| Crystal | Symmetry | Case | Method | Remark | Result |
|---|---|---|---|---|---|
| AlCoMn | P4/nmm | - | PBEsol | - | frequency of the lowest Γ-point optical mode (negative values denote imaginary frequencies) 153.7 cm^-1 |
| In3MgBa2 | Cm | - | r2SCAN | - | Ba-5d N(EF) per eV per Ba atom 0.50; In-5s N(EF) per eV per In atom 0.024; In-5p N(EF) per eV per In atom 0.49 |
| Ni2CaO4 | I41/amd | - | r²SCAN+U | - | linear pressure coefficient of Eg -4.0 meV/GPa; calculated slope of Eg versus the natural logarithm of volume 0.48 eV; calculated slope of the minimum direct gap vs. ln(V/V0) 0.15 eV; d(log moment)/d(log volume) 1.09; inverse volume compressibility 121 GPa |
| BeGeN2 | Pna21 | vacancy on the germanium sublattice | r²SCAN with HSE06 band edges | further charges may be stable | emission FWHM at 300 K for hole capture in charge state -2 0.48 eV |